1. BiPt3O6 (Cmmm): r2SCAN shear modulus G 57.9 GPa, E 159 GPa, Poisson's ratio (μ) 0.37, mass density 11.6 g/cm³, bulk modulus under hydrostatic loading 203 GPa, universal anisotropy factor A_U 0.48
2. Ag6AuZn5 (Immm): r2SCAN plasma energy 7.89 eV, Fermi velocity v_F (rms) 12.3 ×10⁵ m/s, bulk resistivity × electron mean free path 10.1 ×10⁻¹⁶ Ω m², lowest free-carrier plasma energy 7.46 eV, largest principal value of ω_p 8.60 eV, ρ × λ (best axis) 8.81 ×10⁻¹⁶ Ω m²
3. MgTi4Zn5 (P4/mmm): r2SCAN net spin moment 0.0 μ_B/atom
4. Sn5TeSe4(101) surface (C2/m), outermost layer Sn5TeSe4, subsurface Sn5TeSe4: r2SCAN+rVV10 E_surf 0.3 J/m2
5. Y2MnRh3 (R-3m): r2SCAN Y-site V_zz 2.14 ×10²¹ V/m², EFG asymmetry parameter η at the Y site 0.32, Mn-site V_zz -4.28 ×10²¹ V/m², EFG asymmetry parameter η at the Mn site 0.09, absolute value of eQV_zz/h at the manganese nucleus 34.2 MHz, highest-frequency Mn NQR line 10.2 MHz
6. SrMg3SiN4 (I41/a), Co on the Mg site, on the 16f position with (x, y, z) = (0.02, 0.41, 0.56): HSE06 E(1+/0) - E_VBM 0.85 eV, E_CBM - E(1+/0) 2.91 eV, E(0/1−) - E_VBM 2.85 eV, E_CBM - E(0/1−) 0.92 eV, E(1−/2−) - E_VBM 3.63 eV, E_CBM - E(1−/2−) 0.13 eV
7. hedenbergite (CaFeSi2O6): B3LYP Fe spin moment 3.45 μB
8. Ba2Pd6GeBi (C2/m): r2SCAN ε_1 at 633 nm 2.1, imaginary part of the relative permittivity at 633 nm 18
9. Nb2Pd (Fmmm): rVV10 formation energy per atom -0.2 eV/atom
10. Ca4Bi2O (I4/mmm), V on Ca's site, site 4c at 0 0.5 0, in the growth that favours it most: r2SCAN+rVV10 with HSE06 band edges defect formation energy of the +1 charge state for E_F at the valence band edge 0.42 eV, defect formation energy of the 0 charge state for E_F at the valence band edge 0.34 eV, defect formation energy of the -1 charge state for E_F at the valence band edge 1.87 eV
11. Li2IrAs(110) surface (F-43m): r2SCAN workfunction 2.6 eV
12. C10H8N6 (P21): r2SCAN+rVV10 m_h* (∥ a) 2.5 m_0
13. Ca3Ir2Ga3 (Pnma): r2SCAN volume 22 Å³ per atom
14. La3NbN4 (Pmn21): r2SCAN N 2p electron count per atom (filled states) 4.0, centre of gravity of the occupied N 2p states with respect to the Fermi energy -3.96 eV
15. Ge3As2Se6(01-111) surface (R-3m), outermost layer Se, subsurface Ge3As2Se4: r2SCAN+rVV10 outward relaxation of surface Se atoms relative to the slab center -0.23 angstrom
16. SrGe7N10 (Pc): r2SCAN hydrogenic donor binding energy 25.6 meV, hydrogenic donor radius 20.4 angstrom, effective static dielectric constant seen by a point charge 14.1
17. Zn4Se3S (R3m), Zn 2p core electrons, reference: zinc, in space group 194: r2SCAN core-level-to-VBM binding energy difference 1021.26 eV, core-level shift -0.54 eV, initial-state BE shift -1.72 eV, final-state contribution to the core-level shift 1.18 eV
18. CsAg3Se2 (P-3m1): r2SCAN with spin–orbit coupling r²SCAN energy gap with spin-orbit interaction 2.02 eV
19. Ca2BN2F (Pnma): r2SCAN B/G 2.69, longitudinal sound velocity 6.76 km/s, transverse wave speed c_T 3.37 km/s, Debye-averaged speed of sound 3.78 km/s, characteristic Debye temperature Θ 469 K, minimum phonon thermal conductivity 1.3 W/(m K)
20. Zr2FePtSb2 (I-42d), for T = 300 K: r2SCAN median free path of the heat carriers 58 nm, v_median of heat-carrying phonons 2.5 km/s, median relaxation time of heat-carrying phonons 21 ps
21. Rb3Ag2NiCl8 (P-3m1): r2SCAN+U+rVV10 D(E_F) 0.17 per eV per atom
22. LuZnSn2 (P4/nmm): HISS electronic density of states near the Fermi level (within about 0.2 eV) 0.329 states/eV per atom
23. MgRuCo2C (P4/mmm), +3% equibiaxial strain in (001), other strain components zero: PBEsol average distance from each atom to its closest neighbor 2.114 angstrom, d_min(Ru–first shell) 1.987 angstrom, longest Ru–X distance (X = first-shell neighbor) 1.987 angstrom
24. SiSe2 (P21/c): r2SCAN+rVV10 Si RMS displacement per axis at 298 K 0.132 angstrom, Se RMS displacement per axis at 298 K 0.147 angstrom
25. ZnCr4N5 (I4/m): r2SCAN mass density 6.32 g/cm³, decomposition energy ΔE_d (compound minus competing phases) 103 meV/atom, cohesive energy 4.54 eV/atom, electronic density of states at the Fermi level N(E_F) 0.58 per eV per atom
26. EuNiGe2(001) surface (Cmcm), outermost layer EuNiGe2, subsurface EuNiGe2: r2SCAN E_surf 1.1 J/m2
27. KCNSe (P21/c), (010) surface, 11.2 Å film: BEEF-vdW surface electron affinity (EA) 2.2 eV
28. Ag4Te3S8 (R-3m): r2SCAN N(E_F) with SOC 0.15 per eV per atom
29. Hg3Zn3Se2S4 (P-4m2): r2SCAN+rVV10 volume 23 Å³ per atom
30. TiNb2Al (P4/mmm): r2SCAN shortest Nb–Nb bond length 2.77 angstrom, first-neighbor distance r(Ti–Al) 2.77 angstrom
31. Dy2PdGe6 (Cmce): r2SCAN Dy 5d contribution to N(E_F) in states per eV per Dy atom 0.32, Pd 4d contribution to N(E_F) in states per eV per Pd atom 0.15, Ge 4s contribution to N(E_F) in states per eV per Ge atom 0.019, Ge 4p contribution to N(E_F) in states per eV per Ge atom 0.11
32. Cd3Zn3S2Te4 (P3m1): r2SCAN lowest q = 0 optical phonon frequency ν_opt (minus sign if imaginary) 20.22 cm^-1